Task: estimate the r2SCAN result for Co7Sn8 (space group P2/m, monoclinic).
Answer: E above hull 80 meV atom⁻¹, E_coh 3.86 eV/atom, Fermi-level density of states 0.37 per eV per atom, unrenormalized Sommerfeld coefficient γ_0 13.1 mJ/(mol K²), crystallographic density D_x 8.80 g/cm^3 and heat of formation with spin-orbit effects included 0.082 eV/atom

Q: What does r2SCAN give for La12Co6Pd (space group Im-3, cubic)?
A: The E above hull is 100 meV atom⁻¹, the E_coh is 4.24 eV/atom, the Fermi-level density of states is 0.90 per eV per atom, the unrenormalized Sommerfeld coefficient γ_0 is 40.3 mJ/(mol K²) and the crystallographic density D_x is 6.88 g/cm^3.

Q: What does r2SCAN give for Mg2PdIn8 (space group P4/mmm, tetragonal)?
A: The E above hull is 41 meV atom⁻¹, the E_coh is 2.59 eV/atom, the Fermi-level density of states is 0.38 per eV per atom, the unrenormalized Sommerfeld coefficient γ_0 is 9.8 mJ/(mol K²) and the crystallographic density D_x is 6.90 g/cm^3.

Q: What does r2SCAN give for Mg6CuGa2 (space group P-62m, hexagonal)?
A: The E above hull is 23 meV atom⁻¹, the E_coh is 2.33 eV/atom, the Fermi-level density of states is 0.34 per eV per atom, the unrenormalized Sommerfeld coefficient γ_0 is 7.29 mJ/(mol K²) and the crystallographic density D_x is 3.39 g/cm^3.

Task: estimate the r2SCAN result for BaPd2GaAl2 (space group Cmcm, orthorhombic).
Answer: E above hull 66 meV atom⁻¹, E_coh 4.09 eV/atom, Fermi-level density of states 0.43 per eV per atom, unrenormalized Sommerfeld coefficient γ_0 6.06 mJ/(mol K²) and crystallographic density D_x 6.49 g/cm^3

Q: What does r2SCAN give for C14 PrMn2 (space group P63/mmc)?
A: The E above hull is 38 meV atom⁻¹, the Fermi-level density of states is 0.63 per eV per atom, the unrenormalized Sommerfeld coefficient γ_0 is 4.50 mJ/(mol K²), the crystallographic density D_x is 6.37 g/cm^3 and the μ_net without 4f moments is 0.09 μB per formula unit.

Q: What does r2SCAN give for Sc6Sn2ON (space group Fm-3m, cubic)?
A: The E above hull is 51 meV atom⁻¹, the E_coh is 5.29 eV/atom, the Fermi-level density of states is 0.73 per eV per atom, the unrenormalized Sommerfeld coefficient γ_0 is 17.3 mJ/(mol K²), the crystallographic density D_x is 5.10 g/cm^3 and the heat of formation with spin-orbit effects included is -1.459 eV/atom.

Task: estimate the r2SCAN result for ordered Mg0.5Zn2.5Ti2 (space group P4/mmm, tetragonal).
Answer: E above hull 22 meV atom⁻¹, E_coh 3.00 eV/atom, Fermi-level density of states 0.38 per eV per atom, unrenormalized Sommerfeld coefficient γ_0 4.50 mJ/(mol K²) and crystallographic density D_x 5.76 g/cm^3

Task: estimate the r2SCAN result for LaNiRuSi2 (space group I-4m2).
Answer: E above hull 36 meV atom⁻¹, E_coh 5.67 eV/atom, Fermi-level density of states 0.45 per eV per atom, unrenormalized Sommerfeld coefficient γ_0 5.25 mJ/(mol K²) and crystallographic density D_x 6.91 g/cm^3

Q: What does r2SCAN give for Ti2Sn3 (space group Cmce)?
A: The E above hull is 0.0 meV atom⁻¹, the E_coh is 4.13 eV/atom, the Fermi-level density of states is 0.39 per eV per atom, the unrenormalized Sommerfeld coefficient γ_0 is 4.65 mJ/(mol K²), the crystallographic density D_x is 7.17 g/cm^3 and the heat of formation with spin-orbit effects included is -0.301 eV/atom.

Q: What does r2SCAN give for PrCo8P5 (space group Pmmn, orthorhombic)?
A: The E above hull is 15 meV atom⁻¹, the Fermi-level density of states is 0.42 per eV per atom, the unrenormalized Sommerfeld coefficient γ_0 is 14.0 mJ/(mol K²), the crystallographic density D_x is 7.48 g/cm^3 and the μ_net without 4f moments is 0.00 μB per formula unit.

Q: What does r2SCAN give for HfZn2Al5 (space group C2/m, monoclinic)?
A: The E above hull is 66 meV atom⁻¹, the E_coh is 3.56 eV/atom, the Fermi-level density of states is 0.31 per eV per atom, the unrenormalized Sommerfeld coefficient γ_0 is 5.92 mJ/(mol K²), the crystallographic density D_x is 5.57 g/cm^3 and the heat of formation with spin-orbit effects included is -0.153 eV/atom.

Task: estimate the r2SCAN result for La3Mg2In3 (space group Immm).
Answer: E above hull 116 meV atom⁻¹, E_coh 3.26 eV/atom, Fermi-level density of states 0.52 per eV per atom, unrenormalized Sommerfeld coefficient γ_0 9.76 mJ/(mol K²) and crystallographic density D_x 5.98 g/cm^3

Q: What does r2SCAN give for Ti4InAsN2 (space group P-6m2, hexagonal)?
A: The E above hull is 48 meV atom⁻¹, the E_coh is 5.51 eV/atom, the Fermi-level density of states is 0.47 per eV per atom, the unrenormalized Sommerfeld coefficient γ_0 is 8.80 mJ/(mol K²) and the crystallographic density D_x is 6.24 g/cm^3.

Task: estimate the r2SCAN result for HfTi4Cu (space group P4/mmm, tetragonal).
Answer: E above hull 73 meV atom⁻¹, E_coh 4.83 eV/atom, Fermi-level density of states 0.95 per eV per atom, unrenormalized Sommerfeld coefficient γ_0 13.44 mJ/(mol K²), crystallographic density D_x 7.02 g/cm^3 and heat of formation with spin-orbit effects included 0.003 eV/atom

Task: estimate the r2SCAN result for La2FeIrSi4 (space group Amm2).
Answer: E above hull 30 meV atom⁻¹, E_coh 5.57 eV/atom, Fermi-level density of states 0.45 per eV per atom, unrenormalized Sommerfeld coefficient γ_0 8.48 mJ/(mol K²), crystallographic density D_x 7.09 g/cm^3 and heat of formation with spin-orbit effects included -0.780 eV/atom